First-principles data

Calculations on strontium iodide (SrI2) (Fm-3m) with MACE-MPA-0 (machine-learned potential) yield a volume of the conventional unit cell of 521.8 Å³ and a number of formula units Z of 4.
With DFT (r2SCAN), we obtain for AcAu3Zn2 (Cmcm) a cell volume V (Z = 4) of 502.8 Å³.
Calculations on NpPd2Ge2 (I4/mmm) with DFT (r2SCAN) yield a unit-cell volume of 186.1 Å³ and a number of atoms in the cell of 10.
Calculations on Sb4Se5S (P21/c) with r2SCAN+rVV10 yield a cell volume V of 1100 Å³ and a number of formula units Z of 4.
With rVV10, we obtain for C12H4I4O2S4 (P-1) a unit cell volume (Z = 1) of 434.7 Å³.
With DFT (LDA), we obtain for C4H6 (C2/m) a unit cell volume of 151.5 Å³ and a number of atoms in the cell of 20.
With r2SCAN+rVV10, we obtain for SbAs2S4 (P1) a unit-cell volume (Z = 2) of 352.7 Å³ and a volume per atom of 25.19 Å³.
With DFT (PBEsol), we obtain for TiMg (R-3m) a cell volume V (hexagonal axes) of 111.4 Å³ and a number of atoms in the cell of 6.
With r2SCAN+U, we obtain for FeCrO3 (Pnma) a unit cell volume (Z = 4) of 215.6 Å³ and a volume per atom of 10.78 Å³.
Calculations on NbW2MoS8 (P3m1) with rev-vdW-DF2 yield a conventional cell volume of 218.7 Å³, a number of formula units Z of 1 and a volume per atom of 18.22 Å³.
With r2SCAN+rVV10, we obtain for Ba2ZnAs2 (Ibam) a cell volume of 604.2 Å³ and a number of atoms in the cell of 20.
Calculations on zinc sulfide (ZnS) (P3m1) with DFT (PBEsol) yield a cell volume (Z = 10) of 383.9 Å³.
With DFT (PBEsol), we obtain for Ga2AlN3 (Cmc21) a unit cell volume (24 atoms) of 265.4 Å³.
Calculations on La2YIn3S6 (C2/m) with SevenNet-0 (machine-learned potential) yield a unit cell volume (24 atoms) of 663.4 Å³ and a volume per atom of 27.64 Å³.
With DFT (r2SCAN), we obtain for BaIrGa3 (Imma) a conventional cell volume (Z = 4) of 444.0 Å³ and a volume per atom of 22.20 Å³.
Calculations on Cu6Zn2Ge (P-1) with DFT (r2SCAN) yield a unit cell volume of 110.9 Å³ and a number of atoms in the cell of 9.
With r2SCAN+rVV10, we obtain for SrGeCl (R-3m) a unit-cell volume (hexagonal axes) of 496.3 Å³, a number of formula units Z of 6 and a volume per atom of 27.57 Å³.
Calculations on Ta5Si3N (P63/mcm) with DFT (r2SCAN) yield a unit cell volume (Z = 2) of 257.6 Å³.
With DFT (PBEsol), we obtain for La4Rh4InPb (C2/m) a conventional cell volume (20 atoms) of 460.2 Å³.
With DFT (PBE), we obtain for LuBiTeO6 (P21212) a unit-cell volume (18 atoms) of 262.6 Å³ and a volume per atom of 14.59 Å³.
With DFT (r2SCAN), we obtain for KCN (P4mm) a unit-cell volume of 59.55 Å³ and a number of atoms in the cell of 3.
Calculations on Sc5AsSe5 (C2/m) with r2SCAN+rVV10 yield a conventional cell volume (22 atoms) of 476.5 Å³ and a volume per atom of 21.66 Å³.
Calculations on LuP5O14 (C2/c) with DFT (r2SCAN) yield a cell volume (Z = 8) of 2018 Å³ and a volume per atom of 12.61 Å³.
Calculations on RaSmCdPSe2 (Pnma) with r2SCAN+rVV10 yield a unit-cell volume of 680.9 Å³ and a number of formula units Z of 4.